Simulation summary

HSE06 hybrid DFT gives a substitutional C impurity at the Si site in amorphous zirconium-silicon-oxygen (16.7 at.% Zr, 16.7 at.% Si and 66.7 at.% O) (site average) (remark: this method failed its lab check; a learned potential made the glass; the carrier often lies away from the defect) a transition level ε(0/+1) measured from the VBM of 0.91 eV, a transition level ε(0/+1) measured down from the CBM of 4.65 eV, a transition level ε(-1/0) measured from the VBM of 5.09 eV, a transition level ε(-1/0) measured down from the CBM of 0.47 eV, a transition level ε(-2/-1) measured from the VBM of 3.90 eV and a transition level ε(-2/-1) measured down from the CBM of 1.66 eV.
r2SCAN meta-GGA predicts that MgTi2N3 (space group C2/m) has a volume of 9.6 Å³ per atom.
r²SCAN+rVV10 gives monoclinic La2ScZrSb4 (lanthanum scandium zirconium antimonide) (space group P2/m) a reflectance at 450 nm of 42 %, a reflectance at 550 nm of 42 %, a reflectance at 633 nm of 44 % and a reflectance at 650 nm of 44 %.
r2SCAN meta-GGA gives tetragonal intermetallic V2FeNi9 (space group P4/mmm) a reflectance at 450 nm of 69 %, a reflectance at 550 nm of 69 %, a reflectance at 633 nm of 69 % and a reflectance at 650 nm of 68 %.
r²SCAN+rVV10 gives GaAl3As4 (space group P-43m) a highest AO figure of merit for longitudinal acoustic waves of 16.72 10⁻¹⁵ s³/kg, a max. Brillouin FOM (n⁷p²/ρv) of 189 10⁻⁹ m² s/kg, a pressure coefficient of the mean refractive index of -11.98 10⁻³ per GPa and a highest photoelastic stress coefficient of 16.22 per TPa.
r²SCAN+rVV10 gives monoclinic Tl2Hg3Te4 (thallium mercury telluride) (space group C2/c) a heat of formation of -0.24 eV atom⁻¹.
Experimentally, PbS (Fm-3m) has an electron mass of 0.1 m_e. Experimentally, PbS (halite, Fm-3m) has an electron mass of 0.16 m_e (density-of-states). r²SCAN+rVV10 predicts that PbS (space group P63/m) has an in-plane electron effective mass m*ab of 0.31 m₀ and an electron effective mass along c of 3.7 m₀.
r²SCAN + spin-orbit coupling gives monoclinic VTe2 (vanadium ditelluride) (space group C2/m) a spin-only magnetisation of 0.20 T.
r²SCAN+rVV10 predicts that monoclinic C4H7CuNO5 (space group P2_1/c) has an elastic stiffness C11 of 38.0 GPa, an elastic stiffness C12 of 15.4 GPa, an elastic stiffness C13 of 23.7 GPa, an elastic stiffness C22 of 47.7 GPa, an elastic stiffness C23 of 6.8 GPa and an elastic stiffness C33 of 40.4 GPa.
r²SCAN with HSE06 band edges gives a CoW electrode on ZrO2 (remark: a learned potential made the glass; doubtful) a Schottky barrier to the valence band of 3.651 eV.
r²SCAN with HSE06's shift predicts that amorphous As18Se82 (remark: a learned potential made the glass; this method failed a lab check: Tauc gap, between like materials) has a calculated Tauc band gap of 1.510 eV.
r2SCAN meta-GGA predicts that the (10-11) facet of hexagonal PbNb3S6 (lead niobium sulfide) (space group P6_3/mcm) (terminated by S over Nb, S and Pb) has a vacuum work function of 4.10 eV.